* Cs3Sn2I2Cl5 (space group I4/mmm, #139): r²SCAN+rVV10 formation energy -1.64 eV/atom
* CdZrF6 (space group Fm-3m): r²SCAN+U formation energy -3.45 eV/atom
* AgSe3 (space group P4/mmm, #123): r²SCAN+D3(BJ) (remark: doubtful: it includes the strain energy of another functional's geometry) formation energy 0.17 eV/atom
* rock-salt lanthanum monotelluride: PBEsol density 6.780 g/cm³, mean distance to the nearest neighbour 3.196 Å, lattice constant a 6.391 Å, mean distance from the Te site to its 6 nearest neighbours 3.196 Å [measured: density = 6.68 g/cm³ (cubic, theoretical density), a = 6.429 Å (NaCl type)]